Computed values

half-Heusler TiIrAs [F-43m] by r2SCAN meta-GGA → conventional cell volume 205.4 Å³, number of atoms in the cell 12
InAl4P4As [R3m] by r2SCAN meta-GGA → cell volume V (hexagonal axes) 659.6 Å³, number of formula units Z 3
Pb5 Se2 Te4 Zn1 [P3m1, No. 156] by SCAN+rVV10 → conventional cell volume (Z = 1) 462.3 Å³, volume per atom 38.53 Å³
Mo1 O6 Te1 Zn1 [P2_12_12, No. 18] by r2SCAN+rVV10 → cell volume (18 atoms) 231.8 Å³
Nb1 Ni2 Ti1 Zn2 [P-3m1, No. 164] by r2SCAN meta-GGA → unit cell volume (6 atoms) 80.16 Å³
As1 P1 [Pnma, No. 62] by vdW-DF3-opt2 → unit cell volume 175.4 Å³, number of formula units Z 4, volume per atom 21.92 Å³
Ga3 In1 P2 Sb2 [Cmm2, No. 35] by N12 → unit cell volume 403.9 Å³, number of formula units Z 2
Al1 Li1 Ni3 O5 [C2/m, No. 12] by PBE+U → cell volume V 356.0 Å³, number of atoms in the cell 40
Au1 Ir1 Mo1 [P2_1/m, No. 11] by HSE06 hybrid DFT → cell volume V 91.73 Å³, number of formula units Z 2
Co1 Ir1 V1 [P6_3/mmc, No. 194] by DFT-LDA → conventional cell volume (6 atoms) 71.31 Å³
Al3 C5 Zr3 [P6_3/mmc, No. 194] by PET-OMat-S (machine-learned potential) → volume of the unit cell (Z = 2) 270.3 Å³, volume per atom 12.29 Å³
chromium arsenide [P6_3/mmc, No. 194] by r2SCAN+rVV10 → cell volume 66.04 Å³, number of atoms in the cell 4, volume per atom 16.51 Å³
Nb2 Rh1 [Fmmm, No. 69] by HSE06 hybrid DFT → volume of the unit cell 195.8 Å³, number of atoms in the cell 12
Cd2 Se5 Sn4 Te1 [P3m1, No. 156] by r2SCAN meta-GGA → cell volume V 320.9 Å³, number of formula units Z 1
B4 Ir4 Lu1 [I4_1/acd, No. 142] by r2SCAN meta-GGA → cell volume V (72 atoms) 846.0 Å³
Cs2 Pt3 Se4 [Fmmm, No. 69] by BEEF-vdW → unit cell volume (36 atoms) 1141 Å³